First-principles data

r2SCAN meta-GGA run on NaAcSe2 (R-3m) finished: heat of formation = -2.02 eV per atom
GGA-PBE run on RbSbS2 (C2/c, No. 15) finished: heat of formation = -0.75 eV per atom
GGA-PBE run on Ta3ZrC4 (Pm-3m, No. 221) finished: heat of formation = -0.74 eV per atom
r2SCAN meta-GGA run on fluorite-type SrBr2 finished: heat of formation = -2.41 eV per atom [measured: SrBr2 (P4/n): formation enthalpy = -717.6 kJ/mol (298 K)]
r2SCAN meta-GGA run on ZrV2B6 (R-3m) (remark: doubtful: it includes the strain energy of another functional's geometry) finished: heat of formation = -0.76 eV per atom
GGA-PBE run on rorisite (CaClF) finished: heat of formation = -3.17 eV per atom
r2SCAN+rVV10 run on DyCl3 (Cmcm) finished: heat of formation = -2.72 eV per atom [measured: formation enthalpy = -977 kJ/mol (γ, PuBr3 type, 298 K)]
r2SCAN meta-GGA run on PtCs2F6 (P-3m1, No. 164) finished: heat of formation = -2.41 eV per atom
r2SCAN meta-GGA run on TiCu3CsSe4 (P21/m, No. 11) finished: heat of formation = -0.88 eV per atom
GGA-PBE run on Al2YLaO6 (Pmn21, No. 31) finished: heat of formation = -3.26 eV per atom
r2SCAN meta-GGA run on Al2Si2O5F4 (P1, No. 1) finished: heat of formation = -3.38 eV per atom
GGA-PBE run on CaYPd2 (Fm-3m) finished: heat of formation = -0.78 eV per atom